DFT results

r2SCAN+rVV10 predicts that rock-salt HoTe [Fm-3m] has a G of 26.2 GPa, an E-modulus of 70.2 GPa, a transverse contraction ratio of 0.34, a ρ of 8.65 g cm⁻³, a B of 73.6 GPa and a universal anisotropic index of 10.
r²SCAN gives monoclinic ordered FeTe$_{0.5}$S$_{1.5}$ [Pm] a G of 35.3 GPa, an E-modulus of 88.1 GPa, a transverse contraction ratio of 0.25, a ρ of 4.85 g cm⁻³, a B of 55.6 GPa and a universal anisotropic index of 1.1.